Computed values

At the r2SCAN+rVV10 level, Cs2SrCd2Te4 (space group #12) shows a phonon contribution to the Helmholtz free energy (T = 50 K) of 13 meV per atom, a phonon contribution to the Helmholtz free energy (T = 100 K) of 3 meV per atom, a phonon contribution to the Helmholtz free energy (T = 200 K) of -32 meV per atom, a phonon contribution to the Helmholtz free energy (T = 298 K) of -79 meV per atom, a phonon contribution to the Helmholtz free energy (T = 600 K) of -268 meV per atom and a phonon contribution to the Helmholtz free energy (T = 1000 K) of -579 meV per atom. According to r2SCAN, Sc4N3(01-15) (space group #166) has a surface energy of 1.58 J/m². According to r2SCAN, Ca2ZnGe2 (space group #12) has a N_3d(EF) of Ca in states/(eV·Ca atom) of 0.14, a N_3d(EF) of Zn in states/(eV·Zn atom) of 0.004, a N_4s(EF) of Ge in states/(eV·Ge atom) of 0.018 and a N_4p(EF) of Ge in states/(eV·Ge atom) of 0.086. At the r2SCAN level, Y3SeS2 (space group #71) shows a C11 of 150 GPa, a C12 of 27.0 GPa, a C13 of 102 GPa, a C22 of 230 GPa, a C23 of 27.2 GPa and a C33 of 151 GPa. According to r2SCAN+rVV10, Mg2MnTe3 (space group #9) has an energy separation to the next valence band of the same spin of 0.00 eV. According to r2SCAN, La2Cu2In (space group #65) has an EFG Vzz (La) of -3.36 ×10²¹ V/m², a (Vxx − Vyy)/Vzz at the La site of 0.18, a magnitude of CQ(La) of 16.7 MHz, a highest pure quadrupole resonance frequency of lanthanum of 3.57 MHz, an EFG Vzz (Cu) of 6.75 ×10²¹ V/m² and a (Vxx − Vyy)/Vzz at the Cu site of 0.34. According to PET-OMat-S (machine-learned potential), AgRhS2 (space group #166) has a minimum optical phonon frequency ω_min at the Γ point (imaginary modes negative) of 66.64 1/cm. According to r2SCAN+rVV10, K2NiTiS4 (space group C2/c) has an enthalpy of formation of -1.28 eV/atom. At the r2SCAN level, Zr8Ta (space group #139) shows a spectral reflectance R(λ) at 450 nm of 52 %, a spectral reflectance R(λ) at 550 nm of 53 %, a spectral reflectance R(λ) at 633 nm of 59 % and a spectral reflectance R(λ) at 650 nm of 61 %. At the r2SCAN level, ScPdPtSn (space group #216) shows an unscreened Drude plasma energy of 4.97 eV, a position of the lowest plasmon resonance of 13.22 eV, a Q_LSP (−ε′/ε″) at 633 nm of 0.58, a fraction of incident sunlight absorbed by an opaque specimen of 44 %, a T_vis of a 10 nm film of 42 % and an avg. Im ε_inter for λ from 800 to 2500 nm of 26. According to r2SCAN, Sr2Pt3GaSi4 (space group #115) has a plasma frequency of 5.13 eV, a square root of the mean-square Fermi velocity of 7.48 ×10⁵ m/s, a product of resistivity and mean free path of 14.3 ×10⁻¹⁶ Ω m², a smallest principal plasma frequency of 3.23 eV, a max. plasma freq. of 5.86 eV and a product of bulk resistivity and mean free path (ρ0λ) along the optimal axis of 11.2 ×10⁻¹⁶ Ω m². At the r2SCAN level, the (001) face of Ag6GeO4(SO4) (space group #141) (outermost layer 2 O, subsurface 2 O and Ag) shows a vacuum work function of 7.20 eV. At the r2SCAN+DMFT at 600 K with a fixed double counting level, Nb4Fe7Sn (space group #164) (double counting: fixed, bands: r2scan, kelvin: 600) shows a smaller of the magnetic-ion shares of the valence and conduction band edge states in DMFT, taken as 0 when no gap exists or a wide band sets it of 0.00 %. At the r2SCAN with HSE06 band edges level, manganese incorporated on the magnesium sublattice (MnMg) in forsterite (magnesium orthosilicate) (space group #62) (4c site (0.22, 0.25, 0.49), most favorable growth conditions for this defect) shows a charge-state +1 formation energy (EF at the VB maximum) of -2.64 eV, a charge-state 0 formation energy (EF at the VB maximum) of -0.03 eV and a charge-state -1 formation energy (EF at the VB maximum) of 7.22 eV. According to a dielectric-dependent hybrid + spin-orbit coupling, the β-(AlxGa1−x)2O3 (x = 0.625)/β-(AlxGa1−x)2O3 (x = 0.25) heterojunction, (001) orientation, at the in-plane lattice constant of β-Al1.25Ga0.75O3 has a conduction-band edge of β-Al0.5Ga1.5O3 above that of β-Al1.25Ga0.75O3 of -0.817 eV, a calculated Eg(β-Al1.25Ga0.75O3) of 6.701 eV and a calculated Eg(β-Al0.5Ga1.5O3) of 5.703 eV. According to r2SCAN, Mg3HfNi4 (space group P4/mmm) has a resistivity × MFP, worst axis of 28.5 ×10⁻¹⁶ Ω m². According to PBEsol, SiSn (space group #186) (pressure: 4 GPa) has an a-axis length of 4.144 angstrom, a unit-cell parameter c of 6.836 angstrom, a mass per unit volume of 4.795 g/cm3, a mean nearest-neighbor separation of 2.543 angstrom, a d_min(Si–first shell) of 2.543 angstrom and a d_max from Si to its first coordination shell of 2.555 angstrom. At the r2SCAN level, In2Ga (space group #140) (remark: metallic, and in good metals electrons carry most of the heat) shows a ratio of bulk modulus to shear modulus of 9.92, a longitudinal speed of sound of 2.73 km/s, a speed of sound (transverse waves) of 0.81 km/s, a Debye-averaged speed of sound of 0.93 km/s, a ΘD of 96 K and a κL,min of 0.29 W m⁻¹ K⁻¹. According to r2SCAN, ScIr3B (space group #221) has a shear modulus G of 132 GPa and an elastic modulus of 338 GPa. According to revTPSS, linnaeite (tricobalt tetrasulfide) has a spin magnetic moment of Co of 1.37 Bohr magnetons. At the r2SCAN with HSE06 band edges level, Si on Al's site in InAlP2 (space group P-4m2) (remark: further charges may be stable) shows an unpaired electron count at charge +1 of 0.00 and an unpaired electron count at charge 0 of 1. At the r2SCAN level, Cu2ZnI4 (space group #121) shows a minimum optical phonon frequency ω_min at the Γ point (imaginary modes negative) of 50.87 1/cm. At the r2SCAN+rVV10 level, alpha-zirconium diantimonide shows a mass per unit volume of 7.57 g/cm3, a cohesion energy of 4.52 eV/atom and a DOS at the Fermi level of 0.174 per eV per atom. According to r2SCAN + spin-orbit coupling, MgNiPd6 (space group #123) has a Ni orbital moment for magnetization along the c axis of 0.087 Bohr magnetons and a μ_orb of Ni (spins ∥ a) of 0.107 Bohr magnetons. At the r2SCAN level, Hf2(CN2)N2 (space group #164) shows a bulk modulus of 179 GPa. According to PBEsol+DMFT at 600 K, Ti3ON3 (space group #217) has a smaller of the magnetic-ion shares of the valence and conduction band edge states in DMFT, taken as 0 when no gap exists or a wide band sets it of 0.00 %. According to r2SCAN+DMFT at 600 K with a fixed double counting, Ni3Si2 (space group #63) (double counting: fixed, bands: r2scan, kelvin: 600) has a smaller of the magnetic-ion shares of the valence and conduction band edge states in DMFT, taken as 0 when no gap exists or a wide band sets it of 0.00 %. According to r2SCAN+U, Sr5Mn5O13 (space group P4/m) has a largest sphere-integrated spin magnetic moment of 3.20 Bohr magnetons. At the r2SCAN level, Mg2GaAl (space group P21/m) shows a plasma frequency of 6.22 eV, a square root of the mean-square Fermi velocity of 10.1 ×10⁵ m/s, a product of resistivity and mean free path of 13.9 ×10⁻¹⁶ Ω m², a smallest principal plasma frequency of 4.50 eV, a max. plasma freq. of 7.71 eV and a product of bulk resistivity and mean free path (ρ0λ) along the optimal axis of 9.96 ×10⁻¹⁶ Ω m². According to r2SCAN+U shifted to the HSE06 gap, NbVO4 (space group #14) has a long-wavelength refractive index of 2.34, a high-frequency dielectric constant of 5.50, a n(589 nm) of 2.49, an optical anisotropy Δn in the long-wavelength limit of 0.139, a refractive-index anisotropy at 589 nm of 0.209 and a threshold energy for direct absorption of 1 per micrometer of 2.64 eV. According to HSE06 + spin-orbit coupling, mobile electrons in Hg2Cd3SeS4 (space group #119) has a Seebeck coefficient at room temperature and a carrier concentration of 1e+18 cm⁻³ of -221 uV/K, a Seebeck coefficient at room temperature and a carrier concentration of 1e+19 cm⁻³ of -76 uV/K and a Seebeck coefficient at room temperature and a carrier concentration of 1e+20 cm⁻³ of -21 uV/K. At the r2SCAN+rVV10 level, TlPaOBr4 (space group #12) shows a monolayer electron affinity of 5.17 eV, a layer thickness z_max − z_min from atomic coordinates of 3.81 angstrom, a centre-to-centre layer separation in the crystal of 6.39 angstrom and a closest atomic contact between neighboring layers of 3.85 angstrom.